Formula  Space group  Theory  Remark  Result
Cd₃SeTe₂  I4̄m2  PET-MAD-S 1.6+D3(BJ) (machine-learned potential)  -  unit-cell volume 389.1 Å³; number of formula units Z 2
NbPt₄Se₈Te₂  P3m1  HSE06+D3(BJ)  doubtful: it relaxed to a cell whose proportions differ from the given one's by over 8%  unit-cell volume 305.4 Å³; number of atoms in the cell 15; volume per atom 20.36 Å³
SrGeBr  R3̄m  PET-MAD-S 1.6 (machine-learned potential)  -  unit-cell volume (hexagonal axes) 556.1 Å³; number of atoms in the cell 18
La₂MgZn  P4/mmm  r²SCAN  -  unit-cell volume 114.8 Å³; number of formula units Z 1
Sb₂S₃  R3̄c  MACE-MPA-0 (machine-learned potential)  doubtful: it relaxed to a cell whose proportions differ from the given one's by over 8%  unit-cell volume (hexagonal axes) 854.0 Å³; number of atoms in the cell 30
LiTlBr4  C2/m  DFT-LDA  -  unit-cell volume 314.3 Å³; number of formula units Z 2
Cu₂InBSe₄  I4̄  SevenNet-l3i5+D3(BJ) (machine-learned potential)  -  unit-cell volume (16 atoms) 327.4 Å³
Cu₂HgPbS₂Se₂  Fmm2  GGA-PBEsol  -  unit-cell volume (Z = 4) 743.3 Å³
Nb₄V₂C₃As₃  C2/c  r²SCAN  -  unit-cell volume (48 atoms) 650.4 Å³
CaCu₃Zn₂  P6/mmm  r²SCAN  -  unit-cell volume 93.66 Å³; number of atoms in the cell 6
Al₅Sb₃Te₃  Pmm2  GGA-PBEsol  -  unit-cell volume (Z = 1) 333.4 Å³
VMoF6  R-3  PET-OMat-S (machine-learned potential)  -  unit-cell volume (hexagonal axes, 24 atoms) 352.8 Å³; volume per atom 14.70 Å³
MgMnSbF7  P1  r²SCAN+rVV10  -  unit-cell volume 255.8 Å³; number of formula units Z 2
TeSeO₄  Pmc2₁  r²SCAN  -  unit-cell volume 179.6 Å³; number of atoms in the cell 12; volume per atom 14.97 Å³
MgAg₃  I4/mmm  r²SCAN  -  unit-cell volume (8 atoms) 139.6 Å³
MgSiN₂  R3m  MACE-MPA-0 (machine-learned potential)  -  unit-cell volume (hexagonal axes) 133.0 Å³; number of atoms in the cell 12; volume per atom 11.08 Å³
InGaSe2  P-1  HSE  -  unit-cell volume 228.9 Å³; number of formula units Z 2; volume per atom 28.61 Å³
CaAgCl₆  R3̄m  GGA-PBEsol  -  unit-cell volume (hexagonal axes, 24 atoms) 642.5 Å³
SrCl₂  P6₃/mmc  vdW-DF3-opt2  -  unit-cell volume (6 atoms) 145.4 Å³
Sr₂Ti₂As₂OF₂  I4/mmm  GGA-PBEsol  -  unit-cell volume 310.0 Å³; number of formula units Z 2
LaCu2  P6/mmm  GGA-PBEsol  -  unit-cell volume 59.43 Å³; number of formula units Z 1
TlSr₂LaO₄  P4/mmm  r²SCAN  -  unit-cell volume (Z = 1) 140.6 Å³
Nb2WZn  P4/mmm  PET-OMat-S (machine-learned potential)  -  unit-cell volume 67.37 Å³; number of formula units Z 1
Ba₄Pt₈AsP₃  C222  HSE  -  unit-cell volume 850.3 Å³; number of formula units Z 2